RbCl3 [No. 166]
functional: DFT-r2SCAN
frequency of the lowest Γ-point optical mode (negative values denote imaginary frequencies): 49.00 1/cm

NaAlAsH [No. 186]
functional: DFT-PBEsol
frequency of the lowest Γ-point optical mode (negative values denote imaginary frequencies): 58.38 1/cm

molybdenum mononitride [No. 194], ε_biax = +2.4% in the (11-20) plane
functional: HISS
frequency of the lowest Γ-point optical mode (negative values denote imaginary frequencies): 113.7 1/cm

HfMnAuRh [No. 216]
functional: SOGGA11
frequency of the lowest Γ-point optical mode (negative values denote imaginary frequencies): 54.47 1/cm

CoNiW2As4 [No. 164]
functional: SevenNet-l3i5 (machine-learned potential)
frequency of the lowest Γ-point optical mode (negative values denote imaginary frequencies): 71.21 1/cm

Na2BaSrBi2 [No. 115]
functional: PBEsol+D3
frequency of the lowest Γ-point optical mode (negative values denote imaginary frequencies): 43.22 1/cm

montroydite (mercury(II) oxide) [No. 62], ε_biax = +2% in the (001) plane
functional: PET-OMAD-S+D3(BJ) (machine-learned potential)
frequency of the lowest Γ-point optical mode (negative values denote imaginary frequencies): 37.35 1/cm

BaHfP2O8 [No. 12], +1.5% uniaxial deformation along [001]
functional: DFT-PBEsol
frequency of the lowest Γ-point optical mode (negative values denote imaginary frequencies): 22.75 1/cm
orientationally averaged electronic relative permittivity εr,∞: 3.023
static refractive index n(0) averaged over directions: 1.739

YSc3O8 [No. 8]
functional: MACE-MPA-0 (machine-learned potential)
frequency of the lowest Γ-point optical mode (negative values denote imaginary frequencies): 140.5 1/cm

laitakarite (Bi4Se3)
functional: vdW-DF-cx
frequency of the lowest Γ-point optical mode (negative values denote imaginary frequencies): 28.54 1/cm

Zn4STe3 [No. 156]
functional: DFT-PBEsol
frequency of the lowest Γ-point optical mode (negative values denote imaginary frequencies): 33.76 1/cm
lattice thermal conductivity (κxx + κyy + κzz)/3 at 300 K: 6.527 W/(m·K)
phonon thermal conductivity κph in the plane normal to c at 300 K: 6.723 W/(m·K)
κL along the c axis at 300 K: 6.135 W/(m·K)
mean κ_lat of the monoisotopic crystal at T = 300 K: 6.702 W/(m·K)

Ge7Si [No. 8]
functional: GFN1-xTB (tight binding)
frequency of the lowest Γ-point optical mode (negative values denote imaginary frequencies): 53.22 1/cm

strontium thioaluminate [No. 97]
functional: DFT-r2SCAN
frequency of the lowest Γ-point optical mode (negative values denote imaginary frequencies): 63.08 1/cm
lattice thermal conductivity (κxx + κyy + κzz)/3 at 300 K: 4.263 W/(m·K)
phonon thermal conductivity κph in the plane normal to c at 300 K: 1.964 W/(m·K)
κL along the c axis at 300 K: 8.860 W/(m·K)
mean κ_lat of the monoisotopic crystal at T = 300 K: 4.296 W/(m·K)

Pt3Al [Pm-3m]
functional: CHGNet 0.3.0 (machine-learned potential)
frequency of the lowest Γ-point optical mode (negative values denote imaginary frequencies): 41.82 1/cm

monoclinic arsenic tritelluride
functional: HSE06+D3
frequency of the lowest Γ-point optical mode (negative values denote imaginary frequencies): 37.70 1/cm

Ta2W3CN4 [No. 156]
functional: DFT-PBEsol
frequency of the lowest Γ-point optical mode (negative values denote imaginary frequencies): 74.91 1/cm
basal-plane ρe-ph at 300 K: 37.72 μΩ-cm
phonon resistivity ρph parallel to c at T = 300 K: 68.58 μΩ-cm
e-ph coupling constant: 0.839
electron mean free path (EMFP) at 300 K: 3.606 nm

HgScAu2Si2 [P-6m2], +1.5% biaxial strain in the (0001) plane
functional: DFT-r2SCAN
frequency of the lowest Γ-point optical mode (negative values denote imaginary frequencies): 52.68 1/cm

Nb4W3Mo2 [No. 164]
functional: DFT-PBEsol
frequency of the lowest Γ-point optical mode (negative values denote imaginary frequencies): 109.2 1/cm

LiCu2SbS4 [No. 82]
functional: PET-OMat-S (machine-learned potential)
frequency of the lowest Γ-point optical mode (negative values denote imaginary frequencies): 72.72 1/cm

Rb5HBr3F [Cm]
functional: DFT-r2SCAN
frequency of the lowest Γ-point optical mode (negative values denote imaginary frequencies): 30.38 1/cm
orientationally averaged electronic relative permittivity εr,∞: 2.406
static refractive index n(0) averaged over directions: 1.551

SiSSe [No. 46], (010) plane strained biaxially by +2%, remaining dimensions unchanged
functional: r2SCAN+D3(BJ)
frequency of the lowest Γ-point optical mode (negative values denote imaginary frequencies): 57.65 1/cm

Ga2AlN3 [No. 119], +1.6% uniaxial deformation along [110]
functional: DFT-PBEsol
frequency of the lowest Γ-point optical mode (negative values denote imaginary frequencies): 173.4 1/cm
lattice thermal conductivity (κxx + κyy + κzz)/3 at 300 K: 110.2 W/(m·K)
phonon thermal conductivity κph in the plane normal to c at 300 K: 127.1 W/(m·K)
mean κ_lat of the monoisotopic crystal at T = 300 K: 119.9 W/(m·K)

hexagonal gadolinia, ε_biax = -3.6% in the (10-10) plane
functional: DFT-PBEsol
frequency of the lowest Γ-point optical mode (negative values denote imaginary frequencies): 109.7 1/cm

germanium ditelluride [No. 164]
functional: DFT (LDA)
frequency of the lowest Γ-point optical mode (negative values denote imaginary frequencies): 111.5 1/cm

Al3PAs2 [No. 44], ε_biax = +3% in the (001) plane
functional: DFT-PBEsol
frequency of the lowest Γ-point optical mode (negative values denote imaginary frequencies): 96.74 1/cm
lattice thermal conductivity (κxx + κyy + κzz)/3 at 300 K: 40.79 W/(m·K)
mean κ_lat of the monoisotopic crystal at T = 300 K: 40.79 W/(m·K)

Sc2Ru3Sn [No. 164]
functional: PET-OMat-S (machine-learned potential)
frequency of the lowest Γ-point optical mode (negative values denote imaginary frequencies): 123.0 1/cm

Mg4Sc4ZnNi [No. 65]
functional: DFT-HSE06
frequency of the lowest Γ-point optical mode (negative values denote imaginary frequencies): -72.17 1/cm

RuGa2 [No. 70]
functional: DFT (LDA)
frequency of the lowest Γ-point optical mode (negative values denote imaginary frequencies): 82.88 1/cm

CuPdAs [No. 129]
functional: PET-MAD-S 1.6 (machine-learned potential)
frequency of the lowest Γ-point optical mode (negative values denote imaginary frequencies): 61.23 1/cm

Y3Fe2Zn [P4/mmm]
functional: MACE-MPA-0 (machine-learned potential)
remark: doubtful: it relaxed to a cell whose proportions differ from the given one's by over 8%
frequency of the lowest Γ-point optical mode (negative values denote imaginary frequencies): 61.71 1/cm

Ga3Al2As4Sb [No. 44]
functional: PET-OMat-S (machine-learned potential)
frequency of the lowest Γ-point optical mode (negative values denote imaginary frequencies): 52.51 1/cm

copper zinc silicon sulfide [No. 7], +1% uniaxial deformation along [100]
functional: DFT-r2SCAN
frequency of the lowest Γ-point optical mode (negative values denote imaginary frequencies): 70.24 1/cm
orientationally averaged electronic relative permittivity εr,∞: 6.740
static refractive index n(0) averaged over directions: 2.596